Calculated properties

Al2NbTi3 [P4/mmm] by r2SCAN-L -> volume 16.5 Å³ per atom
GaAs, Mg_Ga-V_Ga by HSE06 (remark: Mg_Ga–v_Ga(0) can rearrange into a lower defect; the host may rearrange around Mg_Ga–v_Ga(0); Mg_Ga–v_Ga can rearrange into a lower defect) -> net spin moment (charge 0) 0 μB
Ti(0001) [P63/mmc] on top of BiAlO3(11-20) [R3c] by r2SCAN+rVV10 (remark: this method failed a lab check: work of separation) -> work of separation 4.60 J/m²
AlZr3CN [P-3m1] by r2SCAN -> volume 15.5 Å³ per atom
Sc2Se3 [Pnma] by HSE06 -> onset of strong absorption (10 per μm) 1.948 eV, reflectance at 589 nm 34.00 %, refractive index at 589 nm 3.703, extinction coefficient at 589 nm 0.569, refractive index at 193 nm 1.486, extinction coefficient at 193 nm 2.022
In4NiPd [Fmmm], Ni_i⁰ center, supercell size: 24 atoms, reference: pure elements by r2SCAN -> defect formation energy 0.22 eV
MgAu2(SO4)4 [Fdd2] by r2SCAN -> highest polar longitudinal frequency 1355 cm-1
Ca2Sr2P2O [I4/mmm] by r2SCAN with spin–orbit coupling -> undoped conductivity over relaxation time (a, 900 K) 0.0011 ×10¹⁸ per Ω m s, undoped conductivity over relaxation time (c, 900 K) 0.00024 ×10¹⁸ per Ω m s
Sn3Ag2Se6 [C2/m] by r2SCAN -> field gradient Vzz (Ag) 0.44 ×10²¹ V/m², field gradient's asymmetry (Ag) 0.78
(100)-oriented TiSrN2 surface [P4/nmm], slab thickness = 9.6 Å by HSE06 -> mean distance to the nearest neighbour 2.041 Å, distance between the film's outermost nuclei 7.816 Å, shortest distance between two atoms 1.763 Å
Zn3MgLa6 [P21/m] by r2SCAN -> electrons per atom (filled shells, La 5d) 2.6, band centre from the Fermi level (filled shells, La 5d) -1.22 eV, electrons per atom (filled shells, La 4f) 0.1, band centre from the Fermi level (filled shells, La 4f) -0.74 eV, electrons per atom (filled shells, Zn 3d) 9.9, band centre from the Fermi level (filled shells, Zn 3d) -7.04 eV
Bi2Sr2O7 [Imma], holes in the valence band by r2SCAN with spin–orbit coupling (remark: The undoped crystal's own electrons and holes change the coefficient by 10 μV/K or more up to 10¹⁸ per cm³ at 600 K and up to 10¹⁹ at 900 K, and the second set's often at heavier doping and lower temperature too. Those values, of which some even have their sign reversed, hang on the gap, and on giving electrons and holes the same relaxation time. r2SCAN usually makes a gap too narrow. HSE06 gives these bands a gap of 1.71 eV) -> highest power factor over relaxation time (300 K) 14 ×10¹⁰ W/(m K² s), highest power factor over relaxation time (600 K) 21 ×10¹⁰ W/(m K² s), highest power factor over relaxation time (900 K) 24 ×10¹⁰ W/(m K² s)
Cu3Ag [Cmmm] by LDA -> volume 12.4 Å³ per atom
CdAg3KC6N6 [P312] by HSE06 -> volume 21.7 Å³ per atom
Co6Fe5Mn [Immm] by r2SCAN -> plasma frequency 5.71 eV, rms Fermi velocity 8.79 ×10⁵ m/s, resistivity times mean free path 14.3 ×10⁻¹⁶ Ω m², lowest plasma frequency 5.55 eV, highest plasma frequency 5.80 eV, resistivity times mean free path along best axis 14.0 ×10⁻¹⁶ Ω m²
PtRuTa2 [Cmmm] by PBEsol -> density of states within about 0.2 eV of the Fermi level 0.563 states/eV per atom
CdCrPuO6 [P-31c] by r2SCAN shifted to the HSE06 gap -> theoretical onset above band gap 0.06 eV, onset of direct absorption at 10 per μm 1.83 eV, direct absorption at 589 nm 26 per μm, efficiency of an ideal solar cell 0.5 μm thick by direct absorption 27.5 %
Cu3Au-type InNi3 by r2SCAN -> plasma frequency 4.52 eV, rms Fermi velocity 3.93 ×10⁵ m/s, resistivity times mean free path 11.4 ×10⁻¹⁶ Ω m², spin polarisation of current 10 %
Sn5AsSe4 [I4/m] by r2SCAN+rVV10 -> elastic constant (C11) 115 GPa, elastic constant (C12) 30.9 GPa, elastic constant (C13) 20.8 GPa, elastic constant (C33) 140 GPa, elastic constant (C44) 14.2 GPa, elastic constant (C66) 31.7 GPa
LaBi3, (100) film, about 9 Å thick ({110} on the underlying tetragonal axes), with Sb for the outermost Bi by PBEsol -> mean distance to the nearest neighbour 3.238 Å, height between the outermost atoms 7.294 Å, distance from a replaced site to the nearest atom of the rest of the film 3.366 Å
MoO2-type TcO2 by r2SCAN (remark: without LO-TO splitting) -> top optical phonon 776 cm⁻¹
Zr2Pd3Cd [P4/mmm] by r2SCAN -> density 9.36 g/cm³, energy above competing phases 77 meV/atom, cohesive energy 4.71 eV/atom, states at Fermi level 0.67 per eV per atom
cubic SnNi2U, V_Sn⁰ center, supercell size: 32 atoms, reference: pure elements by r2SCAN (remark: doubtful: the cells may be in different spin or electronic states, so their differences needn't come from the stated change) -> defect formation energy 0.03 eV
Ta2GdKO7 [P4/mmm] by r2SCAN shifted to the HSE06 gap -> refractive index at long wavelengths 1.94, electronic permittivity 3.77, refractive index at 589 nm 1.98, birefringence at long wavelengths 0.046, birefringence at 589 nm 0.042, Abbe number 35